First-principles data

compound	symmetry	theory	mean electron mass [m_e]
Li4SSe	P4/mmm, no. 123	LDA	0.37